DFT results

formula, space group, experiment, theory, result
Y3FeGa3Ge2, "P-62m, No. 189", -, r2SCAN, E above hull 60 meV atom⁻¹; cohesive energy per atom 4.38 eV/atom; DOS at EF 0.18 per eV per atom; unenhanced Sommerfeld coefficient γ 3.69 mJ/(mol K²); calculated density 6.43 g cm⁻³
La2YP2, P4/mbm, -, r2SCAN+rVV10, E above hull 43 meV atom⁻¹; cohesive energy per atom 5.42 eV/atom; DOS at EF 0.81 per eV per atom; unenhanced Sommerfeld coefficient γ 9.50 mJ/(mol K²); calculated density 5.59 g cm⁻³
Pd13Ga5, "C2/m, No. 12", -, r2SCAN, E above hull 0.0 meV atom⁻¹; cohesive energy per atom 4.31 eV/atom; DOS at EF 0.24 per eV per atom; unenhanced Sommerfeld coefficient γ 10.4 mJ/(mol K²); calculated density 10.9 g cm⁻³
SnSbSe2, P21/m, -, r2SCAN+rVV10, E above hull 90 meV atom⁻¹; cohesive energy per atom 3.19 eV/atom; DOS at EF 0.18 per eV per atom; unenhanced Sommerfeld coefficient γ 1.72 mJ/(mol K²); calculated density 5.88 g cm⁻³; heat of formation with spin-orbit effects included -0.264 eV/atom
Ru2FeSi, P4/mmm, -, r2SCAN, E above hull 71 meV atom⁻¹; cohesive energy per atom 5.87 eV/atom; DOS at EF 0.35 per eV per atom; unenhanced Sommerfeld coefficient γ 3.32 mJ/(mol K²); calculated density 9.33 g cm⁻³
Y3Ge, P42/n, -, r2SCAN, E above hull 46 meV atom⁻¹; cohesive energy per atom 4.63 eV/atom; DOS at EF 0.78 per eV per atom; unenhanced Sommerfeld coefficient γ 7.36 mJ/(mol K²); calculated density 5.08 g cm⁻³
La3Ir2PtSn3, "P-62m, No. 189", -, r2SCAN, E above hull 40 meV atom⁻¹; cohesive energy per atom 5.57 eV/atom; DOS at EF 0.41 per eV per atom; unenhanced Sommerfeld coefficient γ 8.64 mJ/(mol K²); calculated density 10.72 g cm⁻³; heat of formation with spin-orbit effects included -0.941 eV/atom
Zn2InAs2, P-3m1, -, r2SCAN, E above hull 90 meV atom⁻¹; cohesive energy per atom 2.39 eV/atom; DOS at EF 0.23 per eV per atom; unenhanced Sommerfeld coefficient γ 2.75 mJ/(mol K²); calculated density 6.33 g cm⁻³
FeRuRhSi, F-43m, -, r2SCAN, E above hull 15 meV atom⁻¹; cohesive energy per atom 5.79 eV/atom; DOS at EF 0.53 per eV per atom; unenhanced Sommerfeld coefficient γ 4.96 mJ/(mol K²); calculated density 9.34 g cm⁻³
Nb6CrGa2, "P-62m, No. 189", -, r2SCAN, E above hull 114 meV atom⁻¹; cohesive energy per atom 5.44 eV/atom; DOS at EF 0.86 per eV per atom; unenhanced Sommerfeld coefficient γ 18.27 mJ/(mol K²); calculated density 8.21 g cm⁻³
Sc3Fe4Ge2Si2, Immm, -, r2SCAN, E above hull 23 meV atom⁻¹; cohesive energy per atom 4.91 eV/atom; DOS at EF 0.62 per eV per atom; unenhanced Sommerfeld coefficient γ 16.1 mJ/(mol K²); calculated density 5.52 g cm⁻³
Mg4Pt3Ag, R-3m, -, r2SCAN, E above hull 18 meV atom⁻¹; cohesive energy per atom 4.07 eV/atom; DOS at EF 0.31 per eV per atom; unenhanced Sommerfeld coefficient γ 5.84 mJ/(mol K²); calculated density 10.24 g cm⁻³; heat of formation with spin-orbit effects included -0.694 eV/atom
PdAu2Sn2Sb2, C2/m, -, r2SCAN, E above hull 15 meV atom⁻¹; cohesive energy per atom 3.43 eV/atom; DOS at EF 0.43 per eV per atom; unenhanced Sommerfeld coefficient γ 7.07 mJ/(mol K²); calculated density 10.01 g cm⁻³; heat of formation with spin-orbit effects included -0.215 eV/atom
Fe3GaC, "R-3m, No. 166", -, r2SCAN, E above hull 134 meV atom⁻¹; cohesive energy per atom 4.86 eV/atom; DOS at EF 0.45 per eV per atom; unenhanced Sommerfeld coefficient γ 5.30 mJ/(mol K²); calculated density 7.34 g cm⁻³
Ru3S8, "R-3, No. 148", -, r2SCAN, E above hull 84 meV atom⁻¹; cohesive energy per atom 4.36 eV/atom; DOS at EF 0.50 per eV per atom; unenhanced Sommerfeld coefficient γ 12.9 mJ/(mol K²); calculated density 5.08 g cm⁻³
Sc5Pd4In, "P4/mmm, No. 123", -, r2SCAN, E above hull 13 meV atom⁻¹; cohesive energy per atom 4.73 eV/atom; DOS at EF 0.61 per eV per atom; unenhanced Sommerfeld coefficient γ 14.3 mJ/(mol K²); calculated density 6.77 g cm⁻³
Ag2Zn3Al3, "R32, No. 155", -, r2SCAN, E above hull 46 meV atom⁻¹; cohesive energy per atom 2.60 eV/atom; DOS at EF 0.19 per eV per atom; unenhanced Sommerfeld coefficient γ 3.52 mJ/(mol K²); calculated density 6.47 g cm⁻³
V2CAs, "P6_3/mmc, No. 194", "Sommerfeld coefficient 11.68 mJ/(mol K²) (MAX phase, low-temperature heat capacity), density 6.63 g/cm³ (theoretical density from lattice parameters)", r2SCAN, E above hull 12 meV atom⁻¹; cohesive energy per atom 5.58 eV/atom; DOS at EF 0.59 per eV per atom; unenhanced Sommerfeld coefficient γ 5.52 mJ/(mol K²); calculated density 6.66 g cm⁻³
Zr5Al, "P-62m, No. 189", -, r2SCAN, E above hull 67 meV atom⁻¹; cohesive energy per atom 5.48 eV/atom; DOS at EF 0.71 per eV per atom; unenhanced Sommerfeld coefficient γ 10.08 mJ/(mol K²); calculated density 6.05 g cm⁻³
LaRh2Pt, "R-3m, No. 166", -, r2SCAN, E above hull 0.0 meV atom⁻¹; cohesive energy per atom 5.87 eV/atom; DOS at EF 0.48 per eV per atom; unenhanced Sommerfeld coefficient γ 4.52 mJ/(mol K²); calculated density 12.14 g cm⁻³; heat of formation with spin-orbit effects included -0.741 eV/atom
ZnGaAl, C2/m, -, r2SCAN, E above hull 60 meV atom⁻¹; cohesive energy per atom 2.57 eV/atom; DOS at EF 0.33 per eV per atom; unenhanced Sommerfeld coefficient γ 2.31 mJ/(mol K²); calculated density 5.51 g cm⁻³
Ag3Te2Se4, "C2/m, No. 12", -, r2SCAN+rVV10, E above hull 61 meV atom⁻¹; cohesive energy per atom 2.83 eV/atom; DOS at EF 0.32 per eV per atom; unenhanced Sommerfeld coefficient γ 6.75 mJ/(mol K²); calculated density 6.61 g cm⁻³; heat of formation with spin-orbit effects included -0.016 eV/atom
Ba2Sr6PdAu, Fm-3m, -, r2SCAN, E above hull 13 meV atom⁻¹; cohesive energy per atom 2.55 eV/atom; DOS at EF 0.66 per eV per atom; unenhanced Sommerfeld coefficient γ 15.4 mJ/(mol K²); calculated density 3.84 g cm⁻³; heat of formation with spin-orbit effects included -0.316 eV/atom
Ca2Ni2Sn3, "C2/m, No. 12", -, r2SCAN, E above hull 94 meV atom⁻¹; cohesive energy per atom 3.74 eV/atom; DOS at EF 0.46 per eV per atom; unenhanced Sommerfeld coefficient γ 7.56 mJ/(mol K²); calculated density 6.12 g cm⁻³; heat of formation with spin-orbit effects included -0.416 eV/atom